Calculated properties

formula & symmetry & system & functional & remark & result \\
\hline
Pm2YSi2 & P4/mbm & compare: mixture & PBEsol & 4f levels left out & GGA-PBEsol atomic volume 24.24 Å³ per atom; PBEsol formation enthalpy ΔH_f at 0 K -0.747 eV atom⁻¹ \\
LaCo3Al3 & P4/nmm & compare: mixture & PBEsol & - & GGA-PBEsol atomic volume 14.87 Å³ per atom; PBEsol formation enthalpy ΔH_f at 0 K -0.488 eV atom⁻¹; maximum local magnetic moment (PBEsol) 0.00 μ_B \\